[r2SCAN+rVV10 with HSE06 band edges] gallium(III) telluride (Ga2Te3) (space group Cc), I replacing Te, site at 0.13 0.42 0.36, multiplicity 4, Wyckoff letter a: (+1/0) donor level above the valence band = 1.08 eV, donor ionization energy (+1/0) = 0.27 eV, acceptor ionization energy (0/-1) = 1.11 eV, (0/-1) acceptor level below the conduction band = 0.24 eV
[DFT-r2SCAN] Ge2La3Rh4 (space group C2/m): CIE L* = 78, CIELAB a* (+ red, − green) = 1, color parameter b* = 3, metric chroma C*_ab = 3
[DFT-r2SCAN] Hf4NiPt3 (space group Pm): main component V_zz of the EFG tensor at Ni = 4.42 ×10²¹ V/m², EFG asymmetry parameter η at the Ni site = 0.16, Ni quadrupolar coupling constant C_Q (absolute value) = 17.3 MHz, highest-frequency Ni NQR line = 8.69 MHz
[r2SCAN+rVV10] MoSe2(0001) [P63/mmc] deposited on Ca2SnO4(010) [Pbam]: work per unit area to separate the interface into two free surfaces = 0.540 J/m2, shortest distance across the interface = 3.21 Å, interface dipole potential step ΔV = 0.761 eV
[PET-OMat-S (machine-learned potential)] Ca3Cl2Cu2O4 (space group I4/mmm), biaxially strained by +2% in the (100) plane, cell otherwise fixed: energy difference ΔE with respect to the unstrained lattice = 4.899 meV per atom, mean in-plane normal stress in the tension-positive convention = 2.531 GPa
[r2SCAN+rVV10] LaZnSbS (space group R-3m), at 300 K: a-axis lattice thermal conductivity of a single 100 nm grain = 2.2 W/m·K, lattice thermal conductivity along the b axis within a single 100 nm grain = 2.2 W/m·K, intragranular κ_lat along the c axis (grain size 100 nm) = 0.79 W/m·K
[DFT-r2SCAN] Co2MgTi (space group P4/mmm): enthalpy of formation = -0.1 eV per atom
[r2SCAN+rVV10] TiO2(CO2)2 (space group P-1): ρ_calc = 2.27 g cm⁻³, energy relative to competing phases = 45 meV per atom, cohesive energy per atom = 6.16 eV per atom
[r2SCAN+rVV10] GaSe2 (space group P-1): theoretical monolayer band gap = 1.08 eV, theoretical minimum direct band gap of the monolayer = 1.13 eV
[DFT-r2SCAN] CaGeIrO6 (space group P-31c), absolute temperature 300 K: a-axis lattice thermal conductivity of a single 100 nm grain = 7.7 W/m·K, lattice thermal conductivity along the b axis within a single 100 nm grain = 7.7 W/m·K, intragranular κ_lat along the c axis (grain size 100 nm) = 2.7 W/m·K
[DFT-r2SCAN] amorphous Nb56Ti38Zn6 oxide (remark: a learned potential made the glass): total dielectric constant (electronic + ionic) = 25.796
[DFT-r2SCAN] Tl2Ba4O6(CO3) (space group Cm): effective mass of electrons = 0.69 m0
[DFT-PBEsol] Al4PAs2Sb (space group Pmm2) (remark: doubtful): static dielectric constant κ = 12
[r2SCAN+U] NaBeMnF5 (space group P-1), neutral Mn vacancy: M_tot(with vacancy) − M_tot(pristine) = 3 μB
[DFT-r2SCAN] LiPuF6 (space group R-3): average volume per atom = 14 A^3/atom
[r2SCAN+rVV10] amorphous Ti64Y36 oxide (remark: a learned potential made the glass): harmonic specific heat at 500 K = 0.681 J/g·K, harmonic specific heat at 600 K = 0.705 J/g·K
[HSE06 with spin–orbit coupling] antimony selenide (Sb2Se3) (space group Fdd2): intrinsic S at room temperature (DOS scattering model) = -312 uV/K, intrinsic S at T = 600 K (DOS scattering model) = -194 uV/K, intrinsic S at T = 900 K (DOS scattering model) = -143 uV/K
[r2SCAN+rVV10] Ge2Sb2Se5 (space group P-3m1): main component V_zz of the EFG tensor at Ge = 0.121 ×10²¹ V/m², EFG asymmetry parameter η at the Ge site = 0.00, Ge quadrupolar coupling constant C_Q (absolute value) = 0.572 MHz, highest-frequency Ge NQR line = 0.095 MHz, main component V_zz of the EFG tensor at Sb = -1.56 ×10²¹ V/m², EFG asymmetry parameter η at the Sb site = 0.00
[DFT-PBEsol] wurtzite BAs (space group P63mc), at 12 GPa: static dielectric constant κ = 10
[r2SCAN+rVV10 with HSE06 band edges] Al4CdSSb4 (space group R3m), missing Al atom, 3a (0, 0, 0.79), allowed μ_i giving the lowest defect ΔH_f: formation energy at the VBM for charge state -1 = 3.10 eV, formation energy at the VBM for charge state -2 = 3.70 eV, formation energy at the VBM for charge state -3 = 4.92 eV
[r2SCAN with spin–orbit coupling] Ba2Bi2Sr (space group Cmc21), conduction electrons (remark: The undoped crystal's own electrons and holes change the coefficient by 10 μV/K or more up to 10¹⁸ per cm³ at 900 K, and the second set's often at heavier doping and lower temperature too. Those values hang on the gap, and on giving electrons and holes the same relaxation time. r2SCAN usually makes a gap too narrow. HSE06 gives these bands a gap of 0.88 eV): (S²σ/τ)_max at room temperature subject to abs(S) ≥ 100 μV/K = 2.8 ×10¹⁰ W/(m K² s), (S²σ/τ)_max at T = 600 K subject to abs(S) ≥ 100 μV/K = 7.8 ×10¹⁰ W/(m K² s)
[DFT-r2SCAN] AlFe8Ti3 (space group R3m): net magnetization = 1.2 μB/atom
[DFT-r2SCAN] FeSiSm(001) surface (space group P4/nmm), Sm-terminated, with Si beneath (remark: 4f moments left out): magnetic moment within the atomic spheres of the uppermost Fe atoms = 2.28 μB
[r2SCAN+rVV10] amorphous Ge–Te–Se (14 at.% Ge, 39 at.% Te and 47 at.% Se) (remark: a learned potential made the glass; its conductivities tend to be high): Cahill-Watson-Pohl minimum thermal conductivity at room temperature = 0.24 W/m·K, Cahill-Pohl minimum thermal conductivity at high temperature = 0.24 W/m·K, longitudinal sound velocity = 2.14 km s⁻¹, v_T = 1.16 km s⁻¹